{"formula": "yavapaiite-type BaGeP2O8", "sg": "C2/m", "xc": "MACE-MPA-0 (machine-learned potential)", "volume of the unit cell [Å³]": 330.1, "number of atoms in the cell": 24, "volume per atom [Å³]": 13.75}
{"formula": "PbSi9", "sg": "R3m", "xc": "DFT (PBE)", "cell volume (hexagonal axes, 30 atoms) [Å³]": 662.8}
{"formula": "Y4LiZn", "sg": "P4/mmm", "xc": "DFT-LDA", "unit cell volume (6 atoms) [Å³]": 148.3}
{"formula": "Sn2GeSiO8", "sg": "Imm2", "xc": "r2SCAN meta-GGA", "unit cell volume [Å³]": 248.7, "number of atoms in the cell": 24, "volume per atom [Å³]": 10.36}
{"formula": "DyCuSb2", "sg": "P4/nmm", "xc": "r2SCAN meta-GGA", "unit-cell volume [Å³]": 181.3, "number of formula units Z": 2, "volume per atom [Å³]": 22.66}
{"formula": "TaNb2VN4", "sg": "P3m1", "xc": "DFT (PBEsol)", "cell volume [Å³]": 81.00, "number of formula units Z": 1, "volume per atom [Å³]": 10.12}
{"formula": "VSn2TaTe7Se", "sg": "Pm", "xc": "r²SCAN+D3(BJ)", "conventional cell volume (12 atoms) [Å³]": 349.0}
{"formula": "AuB", "sg": "P-3m1", "xc": "MS0", "volume of the conventional unit cell (4 atoms) [Å³]": 50.08}
{"formula": "ScZr2In", "sg": "I4/mmm", "xc": "r2SCAN meta-GGA", "unit cell volume (Z = 2) [Å³]": 180.2, "volume per atom [Å³]": 22.52}
{"formula": "C9H27Si3Sn", "sg": "R32", "xc": "r²SCAN+rVV10", "unit cell volume (hexagonal axes) [Å³]": 2743, "number of formula units Z": 6}
{"formula": "SrNi2F6", "sg": "P-31m", "xc": "r²SCAN+rVV10", "volume of the unit cell [Å³]": 122.7, "number of formula units Z": 1, "volume per atom [Å³]": 13.63}
{"formula": "CsLi3F4", "sg": "Pm-3m", "xc": "DFT (PBE)", "unit cell volume [Å³]": 137.4, "number of formula units Z": 1}
{"formula": "Sc4Sb3S", "sg": "Cmmm", "xc": "r²SCAN+rVV10", "volume of the conventional unit cell [Å³]": 372.5, "number of atoms in the cell": 16, "volume per atom [Å³]": 23.28}
{"formula": "CdZn2S2Se", "sg": "P63mc", "xc": "SevenNet-l3i5 (machine-learned potential)", "unit cell volume [Å³]": 280.2, "number of formula units Z": 2}
{"formula": "Pt4NiAl2Co3", "sg": "Amm2", "xc": "EAM (force field)", "cell volume V (Z = 2) [Å³]": 267.7}
{"formula": "Fe3Ni4Al", "sg": "I4/mmm", "xc": "r2SCAN meta-GGA", "conventional cell volume [Å³]": 182.1, "number of atoms in the cell": 16}